DFT results

Q: What does r2SCAN meta-GGA give for CaLaAg4 (space group Imm2)?
A: The real part of the relative permittivity at 633 nm is -8.8 and the imaginary part of the dielectric constant at a wavelength of 633 nm is 11.

Q: What does r2SCAN meta-GGA give for tetragonal ZrIrPtIn (space group I-4m2)?
A: The unscreened plasma energy of the conduction electrons is 2.09 eV, the lowest bare plasma energy over all polarisations is 1.74 eV, the first (lowest) plasmon energy is 14.00 eV, the solar absorptance of an opaque sample is 45 %, the luminous transmittance of a 10 nm thick film is 17 % and the width of the photon-energy range with hyperbolic dispersion is 0.00 eV.

Q: What does r2SCAN meta-GGA give for tetragonal Sr2MnHfO6 (space group I4/m)?
A: The mass density is 6.85 g cm⁻³, the E_hull (compound itself excluded from the hull) is 3 meV per atom and the atomisation energy per atom is 6.16 eV/atom.

Q: What does r2SCAN meta-GGA give for Hf4SnC2P (space group P-6m2)?
A: The worst-axis resistivity scaling figure of merit ρ0 × λ is 64.9 ×10⁻¹⁶ Ω m².

Task: estimate the r2SCAN meta-GGA result for orthorhombic MgHfZn2 (space group Cmcm).
Answer: formation energy from the elements -0.19 eV/atom

Q: What does r2SCAN meta-GGA give for trigonal ordered Hf0.5Ti1.5CS (space group P3m1)?
A: The real part of the relative permittivity at 633 nm is 0.26 and the imaginary part of the dielectric constant at a wavelength of 633 nm is 13.

Task: estimate the r2SCAN meta-GGA result for tetragonal NbPd14Sb (space group P4/mmm).
Answer: R at λ = 450 nm 63 %, R at λ = 550 nm 67 %, R at λ = 633 nm 67 % and R at λ = 650 nm 67 %

Q: What does r2SCAN+DMFT at 600 K with J = 0.5 eV give for orthorhombic CrTh2N3 (space group Immm) (j: 0.5, double counting: following, bands: r2scan, kelvin: 600)?
A: The smaller of the magnetic-ion shares of the valence and conduction band edge states in DMFT, taken as 0 when no gap exists or a wide band sets it is 0.00 %.

Task: estimate the r2SCAN meta-GGA result for tetragonal AgBi4F13 (space group I-4) (remark: signs depend on the cell's orientation).
Answer: piezoelectric coefficient e14 0.55 C/m², piezoelectric coefficient e15 0.54 C/m², piezoelectric coefficient e31 0.22 C/m² and piezoelectric coefficient e36 0.51 C/m²

Task: estimate the r2SCAN+rVV10 shifted to the HSE06 gap result for monoclinic TaS4 (space group C2/c).
Answer: calculated optical absorption onset relative to Eg 0.46 eV, threshold energy for direct absorption of 10 per micrometer 1.96 eV and ideal solar cell efficiency for a 0.5 μm thick absorber with direct absorption only 21.2 %

Task: estimate the r2SCAN+U result for 8H-Ba2CrTaO6 (at 300 kelvin).
Answer: κph ∥ a 5.9 W m-1 K-1, b-direction phonon thermal conductivity kph 5.9 W m-1 K-1 and κL,c 5.5 W m-1 K-1

Q: What does HSE06+BSE give for monoclinic benzene (C6H6) (space group P2_1/c)?
A: The ground-state direct-exciton binding energy is 2.206 eV and the index of refraction n at a wavelength of 589 nm accounting for electron-hole attraction is 1.884.

Q: What does r2SCAN meta-GGA give for orthorhombic Nd2HfS5 (space group Pnma)?
A: The hole mass parallel to the c-axis is 0.46 mₑ, the hole effective mass along [010] is 0.69 mₑ and the hole effective mass along the a axis is 1.1 mₑ.

Task: estimate the r2SCAN+rVV10 result for rhombohedral SmCuPCl (space group R-3m).
Answer: m* of holes parallel to the (001) plane 1.3 mₑ and hole mass parallel to the c-axis 18 mₑ

Task: estimate the GGA-PBEsol result for Au substituting for In in In2Si2O7 (space group C2/m) (1 in 6) (remark: doubtful: two programs disagree under PBEsol).
Answer: ΔE_sub 5.59 eV

Q: What does r2SCAN+rVV10 give for Fm-3m VH2(110) on I4/mcm KN3(001) (remark: this method failed a lab check: work of separation)?
A: The work of separation (WoS) is 1.21 J/m².

Task: estimate the r2SCAN meta-GGA result for hexagonal Hf4C2BiSe (space group P-6m2).
Answer: R at λ = 450 nm 44 %, R at λ = 550 nm 53 %, R at λ = 633 nm 53 % and R at λ = 650 nm 54 %

Task: estimate the r2SCAN+rVV10 result for Pm-3m TbHg(100) on F-43m ZnSe(100) (remark: this method failed a lab check: work of separation).
Answer: work of separation (WoS) 2.64 J/m²

Task: estimate the r2SCAN+U+rVV10 result for monoclinic CsZnVCl6 (space group C2).
Answer: spacing between the uppermost valence band and the next one of like spin 0.05 eV

Task: estimate the r2SCAN meta-GGA result for Sr6Sb2O11 (space group P1).
Answer: average Sr Bader charge 1.61 e, average Sb Bader charge 2.93 e and average O Bader charge -1.41 e

Task: estimate the r2SCAN meta-GGA result for monoclinic BiSbO4 (space group P2_1/c).
Answer: energy above hull (E_hull) 89 meV per atom, atomisation energy per atom 4.13 eV/atom, mass density 7.93 g cm⁻³ and heat of formation with spin-orbit effects included -1.331 eV/atom

Q: What does r2SCAN meta-GGA give for orthorhombic Sc2CoPtGa4 (space group Amm2)?
A: The unscreened plasma frequency is 3.31 eV, the Fermi velocity vF (rms) is 3.74 ×10⁵ m/s, the ρ0λ product is 18.2 ×10⁻¹⁶ Ω m², the minimum plasma frequency is 2.45 eV, the max. plasma freq. is 4.27 eV and the resistivity × MFP along the best axis is 11.3 ×10⁻¹⁶ Ω m².

Q: What does HSE06 hybrid DFT give for LiS (space group P63/mmc)?
A: The lattice parameter a is 3.962 angstrom, the c-axis lattice parameter is 9.568 angstrom, the mass density is 1.991 g cm⁻³, the ⟨dNN⟩ is 2.353 angstrom, the shortest Li–neighbor distance in the first coordination shell is 2.522 angstrom and the distance from lithium to the furthest atom in its first coordination sphere is 2.647 angstrom.

Q: What does r2SCAN+rVV10 give for rhombohedral Na2YGaI6 (space group R3)?
A: The number of electrons in occupied 4d states per Y atom is 1.8, the number of electrons in occupied 4s states per Ga atom is 1.9, the DOS-weighted average of E − E_VBM over occupied Ga 4s states is -3.24 eV, the number of electrons in occupied 4p states per Ga atom is 1.1, the number of electrons in occupied 5p states per I atom is 5.4 and the DOS-weighted average of E − E_VBM over occupied I 5p states is -1.80 eV.